formula; space group; theory; result
Nb4Ta3W2; P-3m1; PET-OMat-S (machine-learned potential); "cell volume V 159.5 Å³; number of atoms in the cell 9"
NaSe2Y; P-3m1; PET-OMat-S+D3(BJ) (machine-learned potential); "cell volume V 100.6 Å³; number of formula units Z 1"
C4HfMoSi2; P3m1; SevenNet-l3i5 (machine-learned potential); cell volume V (8 atoms) 101.9 Å³
Cd15Mg8S8Se16Sn; P1; HSEsol; "cell volume V (Z = 1) 1260 Å³; volume per atom 26.24 Å³"